First-principles data

When CaMg2Sb2 in P-3m1 is calculated with r2SCAN+rVV10, the unit cell volume (5 atoms) is 140.7 Å³.

When BaMgAu2Ga in I-4m2 is calculated with r2SCAN, the unit cell volume (Z = 2) is 240.1 Å³ and the volume per atom is 24.01 Å³.

When Ga4NAs3 in Pmm2 is calculated with GFN1-xTB (tight binding), the unit cell volume (Z = 1) is 165.6 Å³ and the volume per atom is 20.70 Å³.

We ran BEEF-vdW on rocksalt CsH and found that its unit cell volume is 277.5 Å³ and its number of atoms in the cell is 8.

We ran r2SCAN+D4 on C8O4Te2 in Pnnm and found that its unit cell volume (Z = 2) is 453.0 Å³.

When ZrWSe5 in I4mm is calculated with GFN1-xTB (tight binding), the unit cell volume (Z = 2) is 554.0 Å³.

When Hf4CN3 in C2/m is calculated with CHGNet 0.3.0 (machine-learned potential), the unit cell volume (16 atoms) is 190.5 Å³ and the volume per atom is 11.91 Å³.

When NaPbPdF6 in P4_2nm is calculated with r2SCAN, the unit cell volume is 285.5 Å³ and the number of formula units Z is 2.

We ran PBEsol on Sc5Bi in Cmmm and found that its unit cell volume is 279.0 Å³ and its number of atoms in the cell is 12.

When ZrTiV4N2 in Imma is calculated with PET-OMat-S (machine-learned potential), the unit cell volume (32 atoms) is 401.3 Å³.

When wurtzite CdS in P6_3mc is calculated with r2SCAN+rVV10, the unit cell volume (Z = 2) is 100.2 Å³.

When La2Ga2ZnCd in P-3m1 is calculated with r2SCAN+rVV10, the unit cell volume is 290.6 Å³, the number of atoms in the cell is 12 and the volume per atom is 24.21 Å³.

When Sc3Au2CuZn3 in P-62m is calculated with r2SCAN, the unit cell volume is 156.7 Å³, the number of formula units Z is 1 and the volume per atom is 17.41 Å³.

When V5WRu4 in P4/mmm is calculated with r2SCAN, the unit cell volume (Z = 1) is 135.5 Å³ and the volume per atom is 13.55 Å³.

We ran PBE+U on Ca2VOsO6 in P2_1/c and found that its unit cell volume (Z = 2) is 234.0 Å³.

We ran r2SCAN on BeOsPb in I4mm and found that its unit cell volume (6 atoms) is 96.34 Å³.

We ran revPBE+D3 on BaMnF4 in Cmc2_1 and found that its unit cell volume (24 atoms) is 399.4 Å³.

We ran r2SCAN on LaRh2B2C in I4/mmm and found that its unit cell volume (Z = 2) is 155.5 Å³.

We ran PBEsol on Sc3As2Te in P63/mmc and found that its unit cell volume is 255.7 Å³ and its number of atoms in the cell is 12.

We ran r2SCAN+U+rVV10 on Pb2TiO3 in Cm and found that its unit cell volume is 2454 Å³ and its number of atoms in the cell is 156.

When Rb2UO4 in I4/mmm is calculated with HSE06, the unit cell volume (14 atoms) is 265.9 Å³.

We ran PBEsol on Ag3Al in Fm-3m and found that its unit cell volume is 260.5 Å³ and its number of formula units Z is 4.

We ran r2SCAN+D3(BJ)-ATM on Rh2Sb in Fm-3m and found that its unit cell volume (Z = 4) is 213.5 Å³ and its volume per atom is 17.79 Å³.

When Dy3Al in P6_3/mmc is calculated with r2SCAN, the unit cell volume (8 atoms) is 210.7 Å³ and the volume per atom is 26.34 Å³.